Computed values

When GaHgSbTe (space group R3m) is calculated with r²SCAN+rVV10, harmonic, the 1D u_rms(Te) at 298 K (r2SCAN+rVV10) is 0.1432 angstrom.